In5P3Sb2 (Imm2) / HSE06 / calculated smallest valence-to-conduction band gap at the same k-point 0.264 eV
Au4Ga4Sc3 (Immm, #71) / r²SCAN / plasma frequency 4.07 eV / r.m.s. Fermi speed 5.20 ×10⁵ m/s / bulk resistivity × electron mean free path 17.2 ×10⁻¹⁶ Ω m² / ω_p,min 2.41 eV / Drude plasma energy (maximum over directions) 5.49 eV / resistivity scaling figure of merit ρλ for the best axis 10.2 ×10⁻¹⁶ Ω m²
Br4Cl2Tl2W (C2/m, #12) / r2SCAN+U+rVV10 / size of the spin moment per tungsten atom with spin-orbit interaction included 1.23 Bohr magnetons
Pt5Sn (C2/m, #12) / HISS / calculated E_g 0.00 eV